Simulation summary

Calculations on MnTi5Sb2(310) (I4/mcm, no. 140) with DFT-r2SCAN yield a surface energy of 1.4 J/m2.
With DFT-r2SCAN, we obtain for Al3Cu2NiZrSc2 (Amm2, no. 38) an elastic constant (C44) of 59.5 GPa, an elastic constant (C55) of 90.3 GPa and an elastic constant (C66) of 88.4 GPa.